triclinic Nb3InO8 [P-1] was studied in r2SCAN+rVV10, where its net moment per formula unit equals 0.00 μB.